Calculated properties

Mn1 N1 Ta1 (space group P4/nmm)
functional: r2SCAN
total spin moment: 0.00 μB per formula unit

B3 Ir4 Zn1 (space group Pmmm)
functional: r2SCAN
total spin moment: 0.00 μB per formula unit

MnNbP2 (space group P-3m1)
functional: optB86b-vdW
remark: another spin order may be lower
total spin moment: 1.90 μB per formula unit

I13 P3 Rb2 Zn10 (space group Cm)
functional: r²SCAN+rVV10
total spin moment: 0.00 μB per formula unit

Cr1 Mn1 Rb1 Te2 (space group I-4m2)
functional: r²SCAN+rVV10
total spin moment: 0.00 μB per formula unit

Cr1 Hf2 N3 (space group Fmmm)
functional: PBE
remark: another spin order may be lower
total spin moment: 2.60 μB per formula unit

S1 Sc2 Se1 (space group R3m)
functional: PBEsol
total spin moment: 0.00 μB per formula unit

Mg1 Pd1 Te1 (space group F-43m)
functional: r2SCAN
total spin moment: 0.00 μB per formula unit

CrRu5Al4 (space group P4/mmm)
functional: PBEsol
remark: other calculations of this phase find no net moment
total spin moment: 1.02 μB per formula unit

rocksalt-derived Mg2NbN3 (space group C2/m)
functional: HSE06
total spin moment: 0.00 μB per formula unit

Fe1 Na1 Se3 Ta1 (space group P2_1/m)
functional: r2SCAN
total spin moment: 0.00 μB per formula unit

Cs1 O9 W3 (space group P6/mmm)
functional: r2SCAN
total spin moment: 0.00 μB per formula unit

Heusler Ni2ZrGa (space group Fm-3m)
functional: r2SCAN
total spin moment: 0.00 μB per formula unit

Nb1 Ta1 Te4 (space group P-6m2)
functional: r²SCAN+rVV10
total spin moment: 1.66 μB per formula unit

La4 P1 Zn5 (space group P2/m)
functional: r2SCAN
remark: the magnetic order is undecided
total spin moment: 0.51 μB per formula unit

K2Pd3Te4 (space group Fmmm)
functional: r2SCAN
total spin moment: 0.00 μB per formula unit